orthorhombic Sr-Au-Bi compound SrAu2Bi4 in Cmmm, No. 65 | r2SCAN+rVV10 | average volume per atom 28.9 Å³/atom
zinc blende SiGe, Sn–Sn complex (Sn_Ge–Sn_Ge), ordered alloy structure | HSE06 (remark: Sn_Ge–Sn_Ge(0) can rearrange into a lower defect; Sn_Ge(0) can rearrange into a lower defect) | binding energy (positive if bound) for Sn_Ge[0] + Sn_Ge[0] ⇌ (Sn_Ge-Sn_Ge)[0] -0.02 eV
rhombohedral ScAl2CON in R-3m, No. 166, 300 K | r2SCAN | κph 29 W m-1 K-1 | κL (isotopically pure) 29 W m-1 K-1 | lattice thermal conductivity at a grain size of 100 nm 15 W m-1 K-1 | lattice thermal diffusivity αL 11 mm²/s | heat capacity at constant volume (Cv) 2.52 MJ/(m³ K) | heat-capacity-weighted anharmonic linewidth (% of frequency) 0.91
tetragonal Ta-Ni-Zn compound TaNi5Zn2 in I4/mmm, No. 139 | r2SCAN | calculated band-gap energy 0.00 eV
Rb3YF6 in I4/mmm | r2SCAN | CBM effective mass 0.59 m0
hexagonal CaAl2P2 (calcium aluminum phosphide) in P6_3/mmc, No. 194, 300 K | r2SCAN | frequency ω at which the normalized cumulative κL of 100 nm grains reaches 50% 138 cm^-1 | frequency ω at which the normalized cumulative κL of 100 nm grains reaches 90% 230 cm^-1
monoclinic BiSbBr6 in C2, No. 5 | HSE06 | calculated Eg^dir 2.97 eV | calculated electronic band gap Eg with SOC included 2.37 eV | calculated direct band gap with SOC 2.37 eV
monoclinic Zr-Mn compound Zr6Mn7 (11-1) in C2/m, No. 12 | r2SCAN+rVV10 | E_vac − EF 3.93 eV
tetragonal Al2SiTe in I-42d, No. 122, +1.5% [001]/[100] shear strain | PET-OMat-S (machine-learned potential) | lowest optical phonon frequency at Γ (imaginary shown as negative) 72.91 cm^-1
orthorhombic gallia in Pbcn, No. 60, Zn on the Ga site | r2SCAN with HSE06 band edges | (-/0) charge transition level above the VBM 1.49 eV | (-/0) charge transition level below the CBM 2.81 eV [lab value: Ga2O3 (β, C2/m): defect level above the valence band 0.79 eV (film, for Zn, deep acceptor, Zn on Ga site, Mg-Zn co-doped, optical absorption)]
trigonal RbPdO6Br in P312, No. 149 | LDA | bulk modulus 68 GPa
monoclinic K2LiCu3F12 (potassium lithium copper fluoride) in C2, No. 5 | r2SCAN | DOS effective mass md* of the conduction band 14 m0 | conduction band effective density of states Nc at 300 K 1.3e+21 cm⁻³ | E(next same-spin CB) − E(lowest CB) 0.04 eV | effective mass (holes) 14 m0 | density of states effective mass of holes 9.5 m0 | effective DOS Nv (T = 300 K) 7.3e+20 cm⁻³
tetragonal Hf-Mo-In compound Hf5MoIn2 in I4/mmm, No. 139 | r2SCAN | Fermi-level density of states g(EF) in the presence of SOC 0.66 per eV per atom
CsOH·2H2O in Pca21 | r2SCAN | shear modulus 7.8 GPa | Young's modulus E 21.0 GPa | transverse contraction ratio 0.34 | mass per unit volume 3.07 g cm⁻³ | bulk modulus B 21.6 GPa | universal elastic anisotropy index 0.38
KAg3Au2 in P6/mmm | r2SCAN, harmonic | lowest zone-center optical phonon frequency from r2SCAN (imaginary modes shown as negative) 63 cm^-1 | r2SCAN maximum zone-center phonon frequency without the nonanalytic correction 178 cm^-1 | lowest wavenumber of the cell-doubling phonons calculated with r2SCAN (negative if imaginary) 15 cm^-1 | r²SCAN minimum phonon frequency (negative if imaginary, otherwise set to 0) 0 cm^-1 | ω_max (r2SCAN) 195 cm^-1 | mean phonon wavenumber at the r²SCAN level 100 cm^-1
alpha-germanium monotelluride in R3m, No. 160, N on the Te site, growth conditions most conducive to defect formation | r2SCAN+rVV10 with HSE06 band edges | formation energy for EF in the middle of the band gap 2.02 eV
hexagonal K2TaNbO4 (potassium tantalum niobium oxide) in P-6m2, No. 187 | r2SCAN | average volume per atom 12.6 Å³/atom
perovskite BaUS3 | r2SCAN+rVV10 | minimum U–S interatomic distance 2.66 Å | minimum Ba–S interatomic distance 3.15 Å
trigonal WTi2O6 (tungsten titanium oxide) in P-31m, No. 162, (10-10) face, 4.3 Å thick layer | HSE06 (remark: doubtful) | surface electron affinity (EA) 3.06 eV
rhombohedral TiSn3S7Se in R3m, No. 160, neutral interstitial S, 24-site supercell, all Δμ = 0 relative to the elemental phases | r2SCAN (remark: doubtful: the cell, or its vacuum, may be too small for this result) | formation energy 1.06 eV
cubic Mn4FeRu3Ni4Ga4 in P-43m, No. 215 | HSE06 | magnetization M 1.40 μB/atom
Hg2TeBr3 in P21/c, neutral Hg vacancy (4-fold site), 24-atom cell, from the pure elements | r2SCAN+D3(BJ) | formation energy 1.78 eV
tetragonal BaSrFe2O6 (barium strontium iron oxide) in P4/mmm, No. 123, parallel spin configuration | PBEsol | average volume per atom 11.4 Å³/atom
tetragonal Sr2Au3Ga4Si (strontium gold gallium silicide) in P-4m2, No. 115 | r2SCAN | mean Bader charge on strontium atoms 1.42 e | mean Bader charge on gold atoms -1.17 e | mean Bader charge on gallium atoms 0.26 e | mean Bader charge on silicon atoms -0.39 e
orthorhombic K2CuVSe4 (potassium copper vanadium selenide) in Fddd, No. 70 | r2SCAN+rVV10 | hole eff. mass (a direction) 0.76 m0 | mh* along b 2.0 m0 | hole eff. mass (c direction) 6.5 m0
monoclinic C16H36Ag2N4O5 (20-1) in C2, No. 5, H termination above H and CH5N, from the bulk band edges | r2SCAN+rVV10 | surface electron affinity (EA) 0.50 eV
hexagonal Zr-Cu-In compound Zr5CuIn3 in P-62m, No. 189 | r2SCAN | slope of ln(magnetic moment) vs. ln(volume) 3.13 | bulk modulus B 103 GPa
Ge2TeSe in R-3m, holes | r2SCAN + spin-orbit coupling (remark: The undoped crystal's own electrons and holes change the coefficient by 10 μV/K or more up to 10¹⁸ per cm³ at 600 K and up to 10¹⁹ at 900 K, and the second set's often at heavier doping and lower temperature too. Those values hang on the gap, and on giving electrons and holes the same relaxation time. r2SCAN usually makes a gap too narrow. HSE06 gives these bands a gap of 0.44 eV) | thermoelectric power (TEP) at 300 K with doping of 1e+18 per cubic centimetre 205 μV K⁻¹ | thermoelectric power (TEP) at 300 K with doping of 1e+19 per cubic centimetre 82 μV K⁻¹ | thermoelectric power (TEP) at 300 K with doping of 1e+20 per cubic centimetre 66 μV K⁻¹
tetragonal Ce-Pd-Cd compound Ce2Pd2Cd (201) in P4/mbm, No. 127, a half-occupied layer of Cd termination above Ce | r2SCAN | E_surf 1.12 J m⁻²
tetragonal Zr-Ti-Nb compound ZrTiNb2 in P4mm, No. 99 | r2SCAN | Vzz(Zr) -4.48 ×10²¹ V/m² | η of the EFG at Zr 0.00 | absolute value of eQV_zz/h at the zirconium nucleus 19.1 MHz | highest nuclear quadrupole resonance frequency of zirconium 5.72 MHz | Vzz(Ti) 0.81 ×10²¹ V/m² | η of the EFG at Ti 0.00
hexagonal K3LuSi2O7 in P6_3/mmc, No. 194 | r2SCAN | DOS effective mass md* of the conduction band 0.60 m0 | conduction band effective density of states Nc at 300 K 1.2e+19 cm⁻³ | E_CB2 − E_CB1 0.46 eV | effective mass (holes) 2.7 m0 | density of states effective mass of holes 4.3 m0 | effective DOS Nv (T = 300 K) 2.3e+20 cm⁻³
tetragonal Sr2NiPd3As4 (strontium nickel palladium arsenide) in P-4m2, No. 115 | r2SCAN | mean atoms-in-molecules (AIM) basin volume for Sr 18.0 Å³ | mean atoms-in-molecules (AIM) basin volume for Ni 15.2 Å³ | mean atoms-in-molecules (AIM) basin volume for Pd 19.8 Å³ | mean atoms-in-molecules (AIM) basin volume for As 21.0 Å³